{"compound": "IrLi2Sb", "space_group": "F-43m", "method": "r2SCAN+rVV10", "magnetic moment per formula unit [μB]": 0.00}
{"compound": "AlMgGeN3", "space_group": "I-42d", "method": "DFT-r2SCAN", "magnetic moment [μB/formula unit]": 0.00}
{"compound": "Cu2CdGeSe3S", "space_group": "Cm", "method": "DFT-r2SCAN", "total magnetic moment per formula unit [μB]": 0.00}
{"compound": "LuLa2O4Cl", "space_group": "P4/mmm", "method": "r2SCANh", "net magnetic moment [μB per formula unit]": 0.00}
{"compound": "ZrCuSiAs-type ZnLaAsO", "space_group": "P4/nmm", "method": "DFT-HSE06", "total spin moment [μB per formula unit]": 0.00}
{"compound": "Co2IrPd2", "space_group": "P63/mmc", "method": "DFT-r2SCAN", "remark": "the magnetic order is undecided", "net moment per formula unit [μB]": 5.47}
{"compound": "In2CoSc3", "space_group": "P4/mmm", "method": "DFT-PBEsol", "net moment per formula unit [μB]": 0.16}
{"compound": "NiAs-type CoSe", "space_group": "P63/mmc", "method": "r2SCAN+rVV10", "magnetic moment [μB/formula unit]": 1.4}
{"compound": "ZrHfP", "space_group": "Pnma", "method": "DFT-r2SCAN", "net moment per formula unit [μB]": 0.00}
{"compound": "WLi2O4", "space_group": "P-1", "method": "DFT-PBEsol", "net magnetic moment per formula unit [μB]": 0.00}
{"compound": "CeV3B4O12", "space_group": "R32", "method": "r2SCAN+U", "magnetic moment [μB per formula unit]": 0.00}
{"compound": "ThCoH5", "space_group": "R32", "method": "DFT-r2SCAN", "magnetic moment per formula unit [μB]": 0.00}
{"compound": "Fe5Pt3", "space_group": "Im-3m", "method": "DFT-PBEsol", "remark": "another spin order may be lower", "magnetic moment [μB per formula unit]": 15.75}
{"compound": "VFeSrF7", "space_group": "C2", "method": "DFT-r2SCAN", "magnetic moment [μB per formula unit]": 0.00}
{"compound": "PtNi2Fe5", "space_group": "I4/mmm", "method": "DFT-r2SCAN", "net magnetic moment per formula unit [μB]": 16.46}
{"compound": "VHfN2", "space_group": "P4/mmm", "method": "DFT-PBEsol", "remark": "not the ground state", "magnetic moment [μB per formula unit]": 1.32}